First-principles data

Q: What does DFT-r2SCAN give for VCrPt2 [Cmmm]?
A: The unit cell volume is 114.6 Å³, the number of formula units Z is 2 and the volume per atom is 14.33 Å³.

Task: estimate the r²SCAN+rVV10 result for YSiTe<sub>3</sub> [P-1, triclinic].
Answer: unit cell volume 336.8 Å³ and number of atoms in the cell 10